- BaInTe2 in P21/c, No. 14: r2SCAN+rVV10 DOS at E_F with SOC 0.11 per eV per atom
- Hf6N5 in P63/mcm, No. 193: DFT (r2SCAN) V/N 12.8 Å3/atom
- Cu2WO4 in P-1, No. 2: r2SCAN + SOC (remark: The undoped crystal's own electrons and holes change the coefficient by 10 μV/K or more up to 10¹⁹ per cm³ at 900 K, and the second set's often at heavier doping and lower temperature too. Those values, of which some even have their sign reversed, hang on the gap, and on giving electrons and holes the same relaxation time. r2SCAN usually makes a gap too narrow. HSE06 gives these bands a gap of 2.29 eV; The holes are so heavy that they may hop rather than move in bands, which the calculation assumes) 600 K thermoelectric power (TEP) without doping -551 μV/K, 900 K thermoelectric power (TEP) without doping -430 μV/K
- orthorhombic MgC2O4·2H2O: r2SCAN+rVV10 shifted to the HSE06 gap energy at which direct absorption first reaches 1 per micrometre 5.82 eV, calculated optical absorption onset relative to E_g 0.20 eV, energy at which direct absorption first reaches 10 per micrometre 6.18 eV, absorption coefficient at 589 nm from direct transitions 0.00 per μm, photovoltaic efficiency limit of a 0.5 μm film from direct optical transitions 0.0 %
- FrNaHgTe2 in Cmme, No. 67: r2SCAN+rVV10 E above hull 0.0 meV per atom, volumetric mass density 5.91 g/cc, ΔH_f (incl. SOC) -0.849 eV per atom
- Gd(SeO3)Cl in Pnma, No. 62: DFT (r2SCAN) c_v at 298 K 0.380 J/(g K)
- La2YMg2 in Cmmm, No. 65: DFT (r2SCAN) calculated energy band gap 0.00 eV
- Cu3Te4 in C2/m, No. 12: r2SCAN+rVV10 real relative permittivity (n² − k²) at 633 nm -6.3, dielectric loss factor ε″ at 633 nm wavelength 12
- Cr4Co8Al3Ge in R-3m, No. 166: DFT (r2SCAN) Bader volume averaged over Cr sites 10.1 Å3, Bader volume averaged over Co sites 14.1 Å3, Bader volume averaged over Al sites 5.2 Å3, Bader volume averaged over Ge sites 13.2 Å3
- SrCaTeSe in R3m, No. 160, Dy_Ca, at the chemical potential limit most favorable to the defect: r2SCAN+rVV10 with HSE06 band edges defect formation energy E^f for a mid-gap Fermi level -0.65 eV
- HfFe2Si2 in Pbcm, No. 57: DFT (r2SCAN) electronic density of states at the Fermi level N(E_F) 0.49 per eV per atom
- KBi4F13 in I-4, No. 82: DFT (r2SCAN) minimum Bi–F interatomic distance 2.19 angstrom, minimum K–F interatomic distance 2.56 angstrom
- Ca4Sn2N in I41/amd: DFT (r2SCAN) volumetric mass density 3.98 g/cc
- VO(PO4) (oxovanadium(V) phosphate) in P4/n, No. 85: r2SCAN+rVV10 heat of formation -2.48 eV per atom; vs expt.: VO(PO4) (phase not stated): formation enthalpy = -1658.5 kJ/mol, or -2.4556 eV/atom (298 K)
- Ta2Au in P42/mnm: DFT (r2SCAN) shear modulus μ 94.8 GPa, Young's modulus (Y) 248 GPa, transverse contraction ratio 0.31, volumetric mass density 17.6 g/cc, incompressibility K 219 GPa, A^U 0.50
- HfO2 (111) (P21/c) with a ScSi (001) (Cmcm) overlayer, lattice match 2: r2SCAN+rVV10 shortest interatomic distance across the interface 1.78 angstrom, interface dipole 0.343 eV
- LaScSb in P4/nmm: hybrid DFT (HSE06) D(E) averaged from about 0.4 eV below to about 0.4 eV above E_F 0.709 states/eV per atom, Γ-point frequency of the computational cell's topmost phonon branch 243.1 cm^-1
- CdZn2(BO3)2 in P1, No. 1: DFT (r2SCAN) Bader volume averaged over Cd sites 15.0 Å3, Bader volume averaged over Zn sites 10.5 Å3, Bader volume averaged over B sites 1.5 Å3, Bader volume averaged over O sites 13.9 Å3
- C8H14O5 in P21, No. 4: r2SCAN+rVV10 heat of formation -0.39 eV per atom
- I4/mmm MoSi2(110) on R-3m TlBiS2(10-14), fit 2: r2SCAN+rVV10 with HSE06 band edges (remark: this method failed a lab check: a barrier's change between two metals on one substrate) E_F − E_v at the interface 0.971 eV
- rhombohedral potassium metaniobate: DFT-LDA (remark: doubtful) hole effective mass (harmonic mean over directions) 1.369 m0
- Cs2BeTiS4 in Fddd, No. 70: r2SCAN+rVV10 average electron effective mass 1.70 m0
- Ag6GaSb in P4/mmm, No. 123: DFT (r2SCAN) minimum Ag–Ag interatomic distance 2.87 angstrom, minimum Ag–Ga interatomic distance 2.87 angstrom, minimum Ag–Sb interatomic distance 2.94 angstrom
- amorphous Hf62Sc38 oxide: r2SCAN+rVV10 (remark: a learned potential made the glass) harmonic specific heat at 100 K 0.134 J/(g K), harmonic specific heat at 150 K 0.208 J/(g K), harmonic specific heat at 200 K 0.266 J/(g K), harmonic specific heat at 250 K 0.309 J/(g K), harmonic specific heat at 300 K 0.340 J/(g K), harmonic specific heat at 400 K 0.379 J/(g K)